Calculated properties

* rhombohedral Na4AgCl5 in #166: PBEsol+D3 volume of the conventional unit cell (hexagonal axes) 633.8 Å³, number of formula units Z 3
* C40 niobium disilicide: PBE+D3 cell volume V 127.9 Å³, number of formula units Z 3
* rhombohedral Mg2SnSiO6 in #146: r2SCAN volume of the conventional unit cell (hexagonal axes) 298.0 Å³, number of atoms in the cell 30
* tetragonal Na2NiSnTe4 in #82: HSE06 cell volume V 493.6 Å³, number of atoms in the cell 16
* Ca2RuAlO6 in Fm-3m: HSE06 (remark: not the ground state) cell volume V 431.5 Å³, number of formula units Z 4
* HfTaB2 in Amm2: r2SCAN cell volume V 96.03 Å³, number of formula units Z 2, volume per atom 12.00 Å³
* cubic Sc2RuPt in #225: LAK unit cell volume (16 atoms) 279.9 Å³
* orthorhombic Zr5CTe3 in #65: PBEsol unit cell volume (Z = 4) 847.4 Å³, volume per atom 23.54 Å³
* SrCaZr10Bi2N5 in Imm2: r2SCAN cell volume 742.9 Å³, number of atoms in the cell 38
* orthorhombic UAuAl in #62: r2SCAN unit cell volume (Z = 4) 255.5 Å³, volume per atom 21.29 Å³
* Hg2Cd in P6222: r2SCAN unit-cell volume 213.6 Å³, number of atoms in the cell 9
* trigonal ordered Mg0.75Cd0.25O in #156: SevenNet-0 (machine-learned potential) unit cell volume (8 atoms) 107.1 Å³
* tetragonal ordered Cu3Ga0.5Al0.5 in #123: r2SCAN unit cell volume 96.64 Å³, number of atoms in the cell 8
* InAsO3 in Pnma: r2SCAN unit cell volume (20 atoms) 250.4 Å³, volume per atom 12.52 Å³
* orthorhombic Y3CoO6 in #36: HSE06 cell volume 528.4 Å³, number of atoms in the cell 40, volume per atom 13.21 Å³
* tetragonal Li2PbCdO4 in #121: r2SCAN unit cell volume 201.4 Å³, number of atoms in the cell 16, volume per atom 12.59 Å³
* tetragonal BaAu2P2 in #139: r2SCAN conventional cell volume (10 atoms) 212.6 Å³
* trigonal ZnAsP in #156: r2SCAN cell volume V (Z = 1) 52.18 Å³
* tetragonal Mn3Ga in #99: r2SCAN unit-cell volume (4 atoms) 57.00 Å³, volume per atom 14.25 Å³
* trigonal YPO2S in #156: MACE-MPA-0+D3(BJ) (machine-learned potential) (remark: doubtful: it relaxed to a cell whose proportions differ from the given one's by over 8%) unit cell volume 74.24 Å³, number of formula units Z 1
* TiMoN2 in Pmma: PBEsol conventional cell volume (Z = 2) 76.97 Å³, volume per atom 9.622 Å³
* monoclinic SbAlP2 in #8: PET-MAD-S 1.6 (machine-learned potential) cell volume V (Z = 4) 398.5 Å³, volume per atom 24.91 Å³
* tetragonal Mg2In in #139: OFR2 volume of the conventional unit cell 133.1 Å³, number of formula units Z 2, volume per atom 22.18 Å³
* tetragonal digallium pentatelluride in #87: r2SCAN unit cell volume (14 atoms) 459.7 Å³